Simulation summary

compound, system, method, remark, "vertical charge transition level above the VBM, charge +2 to +3 [eV]", "vertical charge transition level below the CBM, charge +2 to +3 [eV]"
amorphous Y2O3, "interstitial Cu, mean over sites", HSE06, this method missed its lab check; a learned potential made the glass; only 2 of 5 sites gave a value, -0.63, 5.83